First-principles data

[Boltzmann equation in r2SCAN] trigonal PbNd3Hf3SbO14 (#152), temperature: 300: mean width of the phonons, as a share of their frequency, in r2SCAN at 300 K = 5.9 %, share of the lattice thermal conductivity that is tunnelling between modes at 300 K by the Boltzmann equation in r2SCAN = 69.00 %